Formula; Space group; Method; Result
La3NbO7; Cmcm; SevenNet-0 (machine-learned potential); volume of the unit cell (Z = 4) 671.3 Å³
Ba3LaO4; C2/m; WC; "conventional cell volume 312.0 Å³; number of formula units Z 2; volume per atom 19.50 Å³"
SrSnSe3; Pnma; r2SCAN+rVV10; volume of the conventional unit cell (20 atoms) 516.0 Å³
Mg2PdAg; Fm-3m; PBEsol; "unit cell volume 265.0 Å³; number of atoms in the cell 16"
PdAu2Ga; Fmmm; PET-OMat-S (machine-learned potential); "unit cell volume 535.9 Å³; number of formula units Z 8; volume per atom 16.75 Å³"
ZnWN2; P3m1; r2SCAN; volume of the conventional unit cell (8 atoms) 82.00 Å³
K2CuIrH6; P-3m1; MACE-MPA-0 (machine-learned potential); "cell volume V 141.1 Å³; number of atoms in the cell 10"
IrNi2ZnB; P4/mmm; HSEsol; "conventional cell volume 56.78 Å³; number of formula units Z 1"
CsRbSiTe3; P-1; PBEsol; "cell volume V (12 atoms) 499.6 Å³; volume per atom 41.63 Å³"
Sc2CuZn; P4/mmm; r2SCAN; "cell volume V (Z = 1) 70.84 Å³; volume per atom 17.71 Å³"
Hg3SSe2; P3m1; LDA; "unit cell volume (12 atoms) 324.1 Å³; volume per atom 27.00 Å³"
Pd6BiAs; R-3m; MACE-MPA-0 (machine-learned potential); "cell volume V (hexagonal axes, Z = 3) 404.7 Å³; volume per atom 16.86 Å³"
YZnPO; P4/nmm; PBEsol; "volume of the unit cell 126.5 Å³; number of formula units Z 2"
MgBeZn4S6; Cm; PET-MAD-S 1.6 (machine-learned potential); unit cell volume (24 atoms) 459.5 Å³
ScYIr4; F-43m; HSE06; "unit cell volume 409.9 Å³; number of formula units Z 4"
TaMo5; P4/mmm; EAM (force field); conventional cell volume (Z = 1) 95.68 Å³
LiAg3Cd2Ge2Se6Te2; P1; HSE06; unit-cell volume (16 atoms) 440.5 Å³
LiScNCl; R3m; PBEsol; cell volume V (hexagonal axes, 12 atoms) 165.3 Å³
GdHg5; Cmmm; r2SCAN; "unit-cell volume 289.9 Å³; number of atoms in the cell 12"
Ge3Te4; C2/m; PET-OMat-S (machine-learned potential); volume of the unit cell (Z = 2) 405.0 Å³
PdF4; Fdd2; r2SCAN; unit cell volume (Z = 8) 500.2 Å³
Zn35OTe27S7; P1; HSEsol; "volume of the unit cell (Z = 1) 1777 Å³; volume per atom 25.38 Å³"
Ba4Te3Se; Pm-3m; rMS-RPBEl; "unit cell volume 348.4 Å³; number of atoms in the cell 8"
Sr2CaPb3O9; Cmmm; LDA; "conventional cell volume (Z = 2) 440.4 Å³; volume per atom 14.68 Å³"